DFT results

CrB-type nickel monoboride, +1% biaxial strain parallel to (001) by DFT (PBEsol) → density of states within about 0.2 eV of the Fermi level 0.290 states/eV per atom, mean Fermi velocity 4.479 10⁵ m/s, Drude plasma energy (mean over directions) 4.899 eV, resistivity times mean free path, ρλ (mean over directions) 10.93 10⁻¹⁶ Ω m², energy relative to the unstrained cell 2.177 meV/atom, mean in-plane stress, positive in tension 4.400 GPa
Heusler ScNi2Sn (Fm-3m) by DFT (PBEsol) → density of states within about 0.2 eV of the Fermi level 0.632 states/eV per atom, mean Fermi velocity 3.754 10⁵ m/s, shear modulus (Hill average) 57.64 GPa, Young's modulus (Hill average) 152.5 GPa, elastic constant C11 190.2 GPa, elastic constant C12 120.5 GPa
MoSiC2 (R3m) by r2SCAN meta-GGA → density of states within about 0.2 eV of the Fermi level 0.356 states/eV per atom, mean Fermi velocity 3.181 10⁵ m/s, Drude plasma energy (mean over directions) 3.001 eV, Drude plasma energy (in the basal plane) 3.403 eV, Drude plasma energy (along c) 1.962 eV, resistivity times mean free path, ρλ (mean over directions) 20.29 10⁻¹⁶ Ω m²
SnGe (Imm2), +1% uniaxial strain along [010] by r2SCAN meta-GGA → density of states within about 0.2 eV of the Fermi level 0.057 states/eV per atom, energy relative to the unstrained cell 0.693 meV/atom, uniaxial stress, positive in tension 0.858 GPa